Formula  Symmetry  Method  Optical transmission window width above the lowest-energy plasmon [eV]  Hyperbolic window width ΔE [eV]  Chroma C*  CIE 1976 lightness (L*)  a*  Yellowness (b*)
Al$_6$N$_5$  P3m1  r²SCAN  0.00  0.65  40  65  6  39
K8TaMo7O24  Pm-3m  r²SCAN  1.23  0.00  65  35  64  -5